{"compound": "GaAlSe3", "space_group": "R3c, rhombohedral", "method": "PET-OMAD-S (machine-learned potential)", "bulk modulus [GPa]": 76}
{"compound": "CaHfO3", "space_group": "R3c", "method": "SevenNet-0+D3(BJ) (machine-learned potential)", "lowest q = 0 optical phonon frequency ν_opt (minus sign if imaginary) [1/cm]": 149.0}
{"compound": "La2ReO5", "space_group": "I4/m, tetragonal", "system": "at 600 K", "method": "r2SCAN meta-GGA", "median heat-carrier MFP [nm]": 30, "median vg of heat-carrying phonons [km/s]": 2.7, "median τ of heat-carrying phonons [ps]": 10}
{"compound": "HgSe", "space_group": "P42/mnm", "system": "In substituting for Hg, 1 in 16", "method": "DFT (PBEsol)", "remark": "doubtful", "substitution energy [eV]": -0.2}
{"compound": "Mg2RhGe2", "space_group": "C2/m, monoclinic", "method": "r2SCAN meta-GGA", "mean atoms-in-molecules (AIM) charge on Mg [e]": 1.60, "mean atoms-in-molecules (AIM) charge on Rh [e]": -1.44, "mean atoms-in-molecules (AIM) charge on Ge [e]": -0.88}
{"compound": "BaLaAuS3", "space_group": "Pnma", "method": "HSE06 hybrid DFT", "calculated direct gap Eg^dir [eV]": 2.53, "calculated energy gap including spin-orbit interaction [eV]": 2.51, "calculated smallest same-k valence-to-conduction gap with SOC [eV]": 2.51}
{"compound": "Mn5Ru", "space_group": "C2/m, monoclinic", "method": "r2SCAN meta-GGA", "net magnetic moment μ [μ_B/atom]": 0.0}
{"compound": "NiInSb", "space_group": "F-43m", "method": "r2SCAN meta-GGA", "CIELAB lightness": 84, "a* value": -1, "CIELAB b* (+ yellow, − blue)": 9, "chroma in the CIE L*a*b* colour space": 9}
{"compound": "In2TeSe4", "space_group": "I4/m, tetragonal", "system": "at 300 K", "method": "r2SCAN+rVV10", "median heat-carrier MFP [nm]": 51, "median vg of heat-carrying phonons [km/s]": 1.6, "median τ of heat-carrying phonons [ps]": 30}
{"compound": "ZrVRh6", "space_group": "P4/mmm, tetragonal", "method": "r2SCAN meta-GGA", "reflectivity (450 nm) [%]": 63, "reflectivity (550 nm) [%]": 68, "reflectivity (633 nm) [%]": 72, "reflectivity (650 nm) [%]": 72}
{"compound": "spinel MgSc2S4", "method": "r2SCAN meta-GGA", "convex hull distance ΔE_hull [meV atom⁻¹]": 0.0, "cohesive energy [eV atom⁻¹]": 5.15, "density [g/cm^3]": 2.66}
{"compound": "MgCdS2", "space_group": "P-4m2, tetragonal", "system": "at 300 K", "method": "r2SCAN meta-GGA", "size of cubic forces relative to harmonic forces in per cent for classical thermal motion": 22, "percentage of the inverse lifetime of heat-carrying phonons due to four-phonon collisions": 15, "off-diagonal contribution to lattice thermal conductivity in percent": 1}
{"compound": "RbKS", "space_group": "Pnma", "system": "interstitial Rb, in the growth that favours it most", "method": "r2SCAN+rVV10 with HSE06 band edges", "E_form at the VBM (q = +1) [eV]": -0.93, "E_form at the VBM (q = 0) [eV]": 2.41}
{"compound": "KCeSiS4", "space_group": "P2_1, monoclinic", "method": "r2SCAN+rVV10", "Bader volume averaged over K sites [Å^3]": 21.5, "Bader volume averaged over Ce sites [Å^3]": 20.1, "Bader volume averaged over Si sites [Å^3]": 5.4, "Bader volume averaged over S sites [Å^3]": 32.3}
{"compound": "Bi2AlSe2BrCl4", "space_group": "P-1, triclinic", "system": "(001) surface plane, outermost layer a half-occupied layer of Cl, subsurface Al, 2 Cl, a half-occupied layer of Cl and Se", "method": "r2SCAN+rVV10", "specific surface energy [J/m²]": 0.2}
{"compound": "MoPt3", "space_group": "Pmmn, orthorhombic", "system": "+1.6% biaxial strain in the (100) plane", "method": "HSE06 hybrid DFT", "lowest q = 0 optical phonon frequency ν_opt (minus sign if imaginary) [1/cm]": 78.96}
{"compound": "Ba2NiRuO6", "space_group": "Fm-3m", "method": "r2SCAN+U", "calculated band-gap energy [eV]": 0.0}
{"compound": "Li8PoO6", "space_group": "R-3, rhombohedral", "method": "r2SCAN shifted to the HSE06 gap + spin-orbit coupling", "static index of refraction (electronic only)": 1.93, "high-frequency dielectric constant": 3.74, "optical constant n at 589 nm": 2.02, "Δn(λ → ∞)": 0.054, "birefringence at a wavelength of 589 nm": 0.051, "νd": 14}
{"compound": "Sr2Cu2HfS5", "space_group": "C2/m, monoclinic", "system": "(10-1) surface plane, outermost layer Cu, subsurface S, from the bulk band edges", "method": "r2SCAN meta-GGA", "surface electron affinity χ [eV]": 4.2}
{"compound": "RuAl(110) deposited on VC(110)", "method": "r2SCAN+rVV10", "equilibrium interfacial distance d0 [Å]": 1.61}
{"compound": "Sr2Au3Ga6", "space_group": "P-62m, hexagonal", "method": "r2SCAN meta-GGA", "Sr 4d partial density of states at the Fermi level per eV per Sr atom": 0.35, "Au 5d partial density of states at the Fermi level per eV per Au atom": 0.085, "Ga 4s partial density of states at the Fermi level per eV per Ga atom": 0.048, "Ga 4p partial density of states at the Fermi level per eV per Ga atom": 0.41}
{"compound": "BaCdS2", "space_group": "Pnma, orthorhombic", "method": "r2SCAN+rVV10", "average on-site IFC (Ba) [N/m]": 75, "average on-site IFC (Cd) [N/m]": 83, "average on-site IFC (S) [N/m]": 88}
{"compound": "CsKH2", "space_group": "R3m, rhombohedral", "method": "SevenNet-0 (machine-learned potential)", "volume per atom [Å³ per atom]": 28}
{"compound": "TbNiAl", "space_group": "P-62m", "method": "r2SCAN meta-GGA", "main component Vzz of the EFG tensor at Al [×10²¹ V/m²]": -0.99, "quadrupole asymmetry parameter for aluminum": 0.49, "unsigned quadrupole coupling constant (QCC) of Al [MHz]": 3.50, "highest nuclear quadrupole resonance frequency of aluminum [MHz]": 1.01}